First-principles data

Tl4H4Te3Se in #1 by r²SCAN+D3(BJ) => volume per atom 28.8 Å³/atom
ScHfCoIr in #216 by r2SCAN => compression modulus 166 GPa
NaLaZn2O4 in #14 by r2SCAN => modulus of elasticity in shear 44 GPa, Young's modulus (Y) 113 GPa
zinc-blende gallium antimonide in #216, complex of a H interstitial defect and a Si-on-Sb substitution by HSE06 (remark: the host may rearrange around H_i(-1)) => Eb (positive = bound) for n-type limit, EF = Ec 0.32 eV
magnesium oxide in #72 by r²SCAN + spin-orbit coupling => VB spin splitting 0.00 meV, spin-splitting coefficient αVB 0.00 eV Å, spin splitting of the conduction band 0.00 meV, spin-splitting coefficient αCB 0.00 eV Å
HfZrNi2Ge4 in P4mm, W substituting for Zr, 1 in 4 by r2SCAN => a 3.761 Å, cell parameter along the c axis 8.859 Å, doped-site bond distance d_avg, averaged over the 12 nearest neighbours 2.846 Å, atomic volume change ΔΩ/Ω0 -1.974 %
cobalt hydroxychloride in #12 by r²SCAN+U => minimum oxygen–hydrogen bond distance d_min 0.97 Å, minimum cobalt–oxygen bond distance d_min 2.05 Å, minimum hydrogen–chlorine bond distance d_min 2.30 Å
CoCrS3 in #11 by r2SCAN (remark: without LO-TO splitting) => highest phonon wavenumber at q = 0 (without LO–TO splitting) 391 cm⁻¹
RbLi2As in R-3m by LDA => lowest Γ-point phonon frequency excluding acoustic modes (imaginary reported as negative) 47.81 cm⁻¹
Ba2TaN3 in #64 by r2SCAN => mean atoms-in-molecules (AIM) charge on Ba 1.42 e, mean atoms-in-molecules (AIM) charge on Ta 2.33 e, mean atoms-in-molecules (AIM) charge on N -1.72 e
amorphous 90.7SiO2-9.3Al2O3 (mol%) by r²SCAN+rVV10 (remark: a learned potential made the glass) => ion-clamped dielectric constant 2.21, static dielectric constant κ 4.23
Sb3TeSe6 in P21/m by r²SCAN+rVV10 => density of states at the Fermi level with spin-orbit coupling 0.11 per eV per atom
KBa2Ni2F9 in R3m by r²SCAN+U shifted to the HSE06 gap => static refractive index n(0) 1.56, electronic dielectric constant 2.43, n(589 nm) 1.57, static electronic birefringence 0.002, refractive-index anisotropy at 589 nm 0.002, Abbe no. 79
LiCuO in #139, H interstitial defect by DD-RSH-CAM => ε(0/-) − Ev 2.32 eV, Ec − ε(0/-) 0.78 eV
CaAu2Sn2 in #129 by r2SCAN => wavelength of the dip in R(λ) 620 nm, minimum reflectance of the dip 47 %
V2Co2Ir2ZnAl in #115 by r2SCAN => mean imaginary dielectric constant ε₂ due to interband transitions at wavelengths of 800 to 2500 nm 27
RbLiO (102) surface in #62, Li termination above Rb, from the bulk band edges by HSE06 => surface ionization potential 3.49 eV
Ba2SrGe2 in #71 by r2SCAN => real part of the dielectric constant at a wavelength of 633 nm 7.9, ε″(633 nm) 17
CaY5 in Cm by r2SCAN => ρλ along the worst axis 124 ×10⁻¹⁶ Ω m²
LaHfPd6 in #123 by r2SCAN => hyperbolic window width 0.00 eV, mean imaginary dielectric constant ε₂ due to interband transitions at wavelengths of 800 to 2500 nm 7.7
Zr6TaRh5 in Immm by r2SCAN => ρλ along the worst axis 17.2 ×10⁻¹⁶ Ω m²
SrIn2I4 in #12, biaxially strained by -0.8% in the (010) plane by rVV10 => calculated band gap 2.22 eV
TcBr3 in P63/mcm by r²SCAN+rVV10 => minimum technetium–bromine bond distance d_min 2.54 Å
BaSiSe3 in #12 by HSE06+BSE => ground-state direct-exciton binding energy 0.527 eV, BSE refractive index at 589 nm 2.616